First-principles data

Task: estimate the r²SCAN+rVV10 result for K2Cu2USe4 in No. 12.
Answer: density of states effective mass for electrons 8.0 m_e, CB effective density of states at room temperature 5.6e+20 cm^-3, separation between the lowest conduction band and the next one of the same spin 0.17 eV, m$_h$ 1.6 m_e, density of states effective mass of holes 4.0 m_e and valence band effective density of states N$_v$ at room temperature 2e+20 cm^-3

Q: What does r²SCAN+rVV10 give for trigonal RbPbTbCl$_6$ in P-31c, no. 163?
A: The density of states effective mass for electrons is 2.8 m_e, the CB effective density of states at room temperature is 1.2e+20 cm^-3, the energy separation to the next conduction band is 0.00 eV, the m$_h$ is 14 m_e, the density of states effective mass of holes is 19 m_e and the valence band effective density of states N$_v$ at room temperature is 2.1e+21 cm^-3.

Task: estimate the r²SCAN+U result for 8H hexagonal perovskite Ba$_2$CrTaO$_6$.
Answer: density of states effective mass for electrons 4.0 m_e, CB effective density of states at room temperature 2e+20 cm^-3, separation between the lowest conduction band and the next one of the same spin 0.00 eV, m$_h$ 7.8 m_e, density of states effective mass of holes 14 m_e and valence band effective density of states N$_v$ at room temperature 1.4e+21 cm^-3

Task: estimate the r²SCAN+U result for rhombohedral MgNiCm$_2$O$_6$ in R-3, no. 148.
Answer: density of states effective mass for electrons 4.4 m_e, CB effective density of states at room temperature 2.3e+20 cm^-3, separation between the lowest conduction band and the next one of the same spin 0.45 eV, m$_h$ 3.3 m_e, density of states effective mass of holes 9.3 m_e and valence band effective density of states N$_v$ at room temperature 7.1e+20 cm^-3

Task: estimate the r²SCAN result for trigonal BaSb(PO$_4$)$_2$ in P-3, no. 147.
Answer: density of states effective mass for electrons 2.4 m_e, CB effective density of states at room temperature 9.3e+19 cm^-3, separation between the lowest conduction band and the next one of the same spin 4.08 eV, m$_h$ 37 m_e, density of states effective mass of holes 25 m_e and valence band effective density of states N$_v$ at room temperature 3.2e+21 cm^-3

Task: estimate the r²SCAN+rVV10 result for triclinic CdIn$_2$Se$_3$S in P1, no. 1.
Answer: density of states effective mass for electrons 0.16 m_e, CB effective density of states at room temperature 1.6e+18 cm^-3, energy separation to the next conduction band 1.71 eV, m$_h$ 0.85 m_e, density of states effective mass of holes 1.8 m_e and valence band effective density of states N$_v$ at room temperature 6e+19 cm^-3

Q: What does r²SCAN+rVV10 give for rhombohedral CaGa$_2$I$_6$ in R3, no. 146?
A: The density of states effective mass for electrons is 4.0 m_e, the CB effective density of states at room temperature is 2e+20 cm^-3, the energy separation to the next conduction band is 0.47 eV, the m$_h$ is 2.3 m_e, the density of states effective mass of holes is 4.3 m_e and the valence band effective density of states N$_v$ at room temperature is 2.3e+20 cm^-3.

Q: What does r²SCAN give for orthorhombic LiBa$_2$Al(CN$_2$)$_4$ in P2$_1$2$_1$2$_1$, no. 19?
A: The density of states effective mass for electrons is 2.8 m_e, the CB effective density of states at room temperature is 1.2e+20 cm^-3, the energy separation to the next conduction band is 0.00 eV, the m$_h$ is 3.4 m_e, the density of states effective mass of holes is 5.6 m_e and the valence band effective density of states N$_v$ at room temperature is 3.3e+20 cm^-3.

Q: What does r²SCAN give for AuPa(PO4)2 in C2/m?
A: The density of states effective mass for electrons is 27 m_e, the CB effective density of states at room temperature is 3.4e+21 cm^-3, the energy separation to the next conduction band is 0.30 eV, the m$_h$ is 27 m_e, the density of states effective mass of holes is 20 m_e and the valence band effective density of states N$_v$ at room temperature is 2.3e+21 cm^-3.

Q: What does r²SCAN+U give for orthorhombic K$_2$Co$_3$(SO$_4$)$_3$(OH)$_2$·2H$_2$O in Cmc2$_1$, no. 36?
A: The density of states effective mass for electrons is 17 m_e, the CB effective density of states at room temperature is 1.8e+21 cm^-3, the separation between the lowest conduction band and the next one of the same spin is 0.00 eV, the energy offset to the CBM of the other spin channel is 0.09 eV, the m$_h$ is 24 m_e and the density of states effective mass of holes is 11 m_e.

Q: What does r²SCAN give for trigonal TbErCF$_2$ in P3m1, no. 156?
A: The density of states effective mass for electrons is 1.4 m_e, the CB effective density of states at room temperature is 4e+19 cm^-3, the energy separation to the next conduction band is 3.04 eV, the m$_h$ is 2.3 m_e, the density of states effective mass of holes is 8.2 m_e and the valence band effective density of states N$_v$ at room temperature is 5.8e+20 cm^-3.

Q: What does r²SCAN+rVV10 give for cubic Cs$_2$SCl$_6$ in Fm-3m, no. 225?
A: The density of states effective mass for electrons is 1.6 m_e, the CB effective density of states at room temperature is 5.1e+19 cm^-3, the energy separation to the next conduction band is 0.80 eV, the m$_h$ is 2.8 m_e, the density of states effective mass of holes is 9.5 m_e and the valence band effective density of states N$_v$ at room temperature is 7.4e+20 cm^-3.